First-principles data

[PET-OMat-S (machine-learned potential)] FeMgF4 [Cmmm, no. 65]: cell volume (Z = 2) = 145.0 Å³
[HSE06 hybrid DFT] Fe3PtB2 [Fmm2]: cell volume (Z = 4) = 247.4 Å³
[PET-OMAD-S+D3(BJ) (machine-learned potential)] GaAg2BTe4 [I-4, no. 82]: cell volume (Z = 2) = 413.4 Å³
[DFT (PBEsol)] gallium orthotantalate [C2/m, no. 12]: cell volume = 301.2 Å³, number of formula units Z = 4
[r²SCAN+rVV10] AgSr2Sb [Fm-3m, no. 225]: cell volume = 490.1 Å³, number of atoms in the cell = 16
[DFT (PBE)] ZnCdS2 [R3m, no. 160]: cell volume (hexagonal axes) = 275.2 Å³, number of formula units Z = 3
[DFT (PBE)] titanium digermanide [Immm, no. 71]: cell volume (6 atoms) = 98.15 Å³
[r²SCANh] Ruddlesden–Popper Sr3Ti2O7 [I4/mmm]: cell volume (24 atoms) = 307.4 Å³, volume per atom = 12.81 Å³
[vdW-DF3-opt2] HgZnSe2 [Cmmm, no. 65]: cell volume = 441.3 Å³, number of formula units Z = 4, volume per atom = 27.58 Å³
[r2SCAN meta-GGA] BaSrZrNbO6 [F-43m]: cell volume = 560.9 Å³, number of formula units Z = 4
[r²SCANh] cubic perovskite strontium metagermanate: cell volume = 54.45 Å³, number of formula units Z = 1
[r2SCAN meta-GGA] cuprous hexafluoroantimonate [P-31c, no. 163]: cell volume = 224.8 Å³, number of formula units Z = 2